DFT results

Within r²SCAN, Mg5Ni3Mn4O7 [#123] is found to have a volume of the unit cell of 196.7 Å³ and a number of atoms in the cell of 19. H-type lanthanum disilicate [#2] was studied in HSE, where its unit cell volume equals 594.9 Å³, its number of formula units Z equals 4 and its volume per atom equals 13.52 Å³. Within r²SCAN, Sr5Si2N6 [#15] is found to have a conventional cell volume (52 atoms) of 862.7 Å³. Within MACE-MPA-0 (machine-learned potential), Cs2SrMnI6 [Fm-3m] is found to have a unit cell volume (Z = 4) of 1859 Å³ and a volume per atom of 46.49 Å³. Within r²SCAN+rVV10, M'-lutetium tantalate [#13] is found to have a cell volume V of 140.8 Å³, a number of formula units Z of 2 and a volume per atom of 11.73 Å³. Within MACE-MPA-0 (machine-learned potential), LiBSe2 [#122] is found to have a cell volume V (16 atoms) of 289.9 Å³. Within HSE, PbZn3Te4 [#160] is found to have a unit-cell volume (hexagonal axes, Z = 3) of 787.7 Å³. Within r²SCAN+U+rVV10, CsNaCoBr4 [#11] is found to have a unit cell volume (Z = 2) of 455.3 Å³ and a volume per atom of 32.52 Å³. Na2ZnSnO4 [C2/m] was studied in MACE-MPA-0+D3(BJ) (machine-learned potential), where its unit-cell volume (16 atoms) equals 185.1 Å³. Pt2B [#194] was studied in r²SCAN, where its conventional cell volume equals 76.74 Å³ and its number of formula units Z equals 2. Within r²SCAN, Mo3Ru4Pd [P-6m2] is found to have a unit cell volume of 115.0 Å³ and a number of atoms in the cell of 8. Within HSE, spinel zinc indate is found to have a unit-cell volume of 710.6 Å³ and a number of formula units Z of 8. Within r²SCAN, LaRuN2 [P3121] is found to have a volume of the unit cell of 181.3 Å³ and a number of formula units Z of 3. HfZrN2 [P4/mmm] was studied in revTPSS, where its volume of the conventional unit cell equals 47.02 Å³, its number of formula units Z equals 1 and its volume per atom equals 11.75 Å³. Within r²SCAN-L, YAl2 (yttrium dialuminide) [#191] is found to have a unit cell volume of 61.77 Å³ and a number of atoms in the cell of 3. Within r²SCAN+rVV10, NbPt3 [#139] is found to have a conventional cell volume of 123.8 Å³ and a number of atoms in the cell of 8. Mg2FeCu3 [R-3m] was studied in EAM (force field) (remark: not the ground state), where its volume of the conventional unit cell (hexagonal axes) equals 274.6 Å³ and its number of atoms in the cell equals 18. Within PET-OMAD-S+D3(BJ) (machine-learned potential), Cd3STe2 [#156] is found to have a cell volume of 178.6 Å³, a number of atoms in the cell of 6 and a volume per atom of 29.77 Å³. Within GGA-PBEsol, Ba2MoW5Se6 [#6] is found to have a unit-cell volume of 306.5 Å³ and a number of formula units Z of 1. Zr5NbC5 [#12] was studied in GGA-PBEsol, where its unit cell volume equals 296.3 Å³, its number of atoms in the cell equals 22 and its volume per atom equals 13.47 Å³. WS3 (tungsten trisulphide) [#221] was studied in GFN1-xTB (tight binding), where its conventional cell volume (Z = 1) equals 101.8 Å³. Within MS2, AuAg2Bi2 [#64] is found to have a cell volume V of 451.0 Å³ and a number of atoms in the cell of 20. Sc6InN7 [#166] was studied in PET-OMat-S (machine-learned potential), where its unit-cell volume (hexagonal axes, Z = 3) equals 493.2 Å³ and its volume per atom equals 11.74 Å³. MgZnSnO4 [#51] was studied in GGA-PBE, where its cell volume V equals 168.5 Å³ and its number of formula units Z equals 2. Nb6AgHg3 [Amm2] was studied in PET-OMat-S (machine-learned potential), where its unit-cell volume (20 atoms) equals 386.9 Å³. Within r²SCAN+U, CuNi2O4 [#15] is found to have a conventional cell volume of 282.5 Å³, a number of atoms in the cell of 28 and a volume per atom of 10.09 Å³. Within r²SCAN+rVV10, HgPdO2 [P21/c] is found to have a volume of the conventional unit cell (8 atoms) of 113.8 Å³ and a volume per atom of 14.22 Å³. Rb2PdBr4 (rubidium tetrabromopalladate) [#123] was studied in r²SCAN+rVV10, where its unit-cell volume equals 251.4 Å³ and its number of atoms in the cell equals 7. Within LDA, Sc2AgCu [#63] is found to have a unit-cell volume (Z = 4) of 274.9 Å³. Within r²SCAN, Bi2PuO6 [#71] is found to have a volume of the unit cell of 240.3 Å³ and a number of formula units Z of 2. InAlPAs [#115] was studied in PET-MAD-S 1.6 (machine-learned potential), where its unit cell volume equals 194.1 Å³ and its number of atoms in the cell equals 8. Within AM05, SnGe7 [Pmm2] is found to have a cell volume V of 196.8 Å³ and a number of formula units Z of 1.